V$_{2}$La$_{3}$O$_{7}$ [I4/mmm, tetragonal]; r2SCAN meta-GGA (remark: not the ground state); total spin moment per formula unit: 4.82 μB
X2-scandium oxyorthosilicate [C2/c, monoclinic]; r2SCAN meta-GGA; total spin moment per formula unit: 0.00 μB